Computed values

[r²SCAN+U] NaV3O8 (P2/c): unit-cell volume (Z = 2) = 261.8 Å³
[r²SCAN+rVV10] SrLa2Bi2 (P4/mbm): unit cell volume (Z = 2) = 352.9 Å³